{"formula": "orthorhombic MgB2C2", "sg": "Pnnm", "case": "[010]–[001] shear strain: +3.6%", "xc": "r2SCAN+D3(BJ)-ATM", "lowest zone-center optical phonon frequency (negative if imaginary) [1/cm]": 153.4, "average high-frequency dielectric constant": 7.718, "long-wavelength index of refraction (isotropic average)": 2.778}
{"formula": "BaCaAs2", "sg": "P-6m2", "xc": "r2SCAN+rVV10", "mean atomic volume [Å3/atom]": 31.1}
{"formula": "K4GeSe4", "sg": "P-43n", "case": "Br on Se's site, site 24i at 0.1 0.35 0.61, in the growth that favours it most", "xc": "r2SCAN+rVV10 with HSE06 band edges", "defect formation energy with EF halfway between the VBM and CBM [eV]": 1.35}
{"formula": "trigonal ordered Mg0.5Zn1.5PtSi", "sg": "P3m1", "xc": "DFT-r2SCAN", "5d orbital population per Pt atom (occupied states)": 9.1, "centre of gravity of the occupied Pt 5d states with respect to the Fermi energy [eV]": -5.27, "3d orbital population per Zn atom (occupied states)": 10, "centre of gravity of the occupied Zn 3d states with respect to the Fermi energy [eV]": -8.41, "3p orbital population per Si atom (occupied states)": 3.5, "centre of gravity of the occupied Si 3p states with respect to the Fermi energy [eV]": -4.71}
{"formula": "KSbF6", "sg": "Ia-3", "case": "F vacancy, in the growth that favours it most", "xc": "r2SCAN with HSE06 band edges", "remark": "By its imaginary polar vibration the perfect crystal would distort at 0 K, and these numbers are for the undistorted form", "defect formation energy with EF halfway between the VBM and CBM [eV]": 0.60}
{"formula": "monoclinic Ag2Ni3F8", "sg": "C2/m", "xc": "r2SCAN+U and HSE06", "frequency of the strongest IR mode [1/cm]": 363, "highest infrared intensity among the vibrational modes [km/mol]": 451, "total intensity of the IR-active modes [km/mol]": 2313, "ωLO,max [1/cm]": 491}
{"formula": "FeCo3Pt", "sg": "P21/m", "case": "(010) surface, 3.6 Å film", "xc": "DFT-PBEsol", "electronic density of states near the Fermi level (within about 0.2 eV) [states/eV per atom]": 1.260, "spin polarization P close to the Fermi level [%]": -69.66, "maximum local spin moment [μB]": 2.920}
{"formula": "trigonal ScInGeBr6", "sg": "P312", "xc": "r2SCAN+rVV10", "closest Sc–Br contact distance [Å]": 2.66, "closest Ge–Br contact distance [Å]": 2.78, "closest In–Br contact distance [Å]": 3.21}